Computed values

Compound & Functional & Remark & n at 1550 nm \\
\hline
Ge36Te27Se37 glass & r²SCAN with HSE06's shift & a learned potential made the glass & 3.193 \\
amorphous Sb9Ge6S79Se6 & r²SCAN with HSE06's shift & a learned potential made the glass & 2.316 \\
Ge22S78 glass & r²SCAN with HSE06's shift & a learned potential made the glass & 2.012 \\
Ge38Se62 glass & r²SCAN with HSE06's shift & a learned potential made the glass & 2.715 \\
Ge13As15Se72 glass & r²SCAN with HSE06's shift & a learned potential made the glass & 2.556 \\
In20Ge13Se67 glass & r²SCAN with HSE06's shift & a learned potential made the glass & 2.670 \\
Ge37Si18Se45 glass & r²SCAN with HSE06's shift & a learned potential made the glass & 3.297 \\
As8Te60S32 glass & r²SCAN with HSE06's shift & a learned potential made the glass & 4.205 \\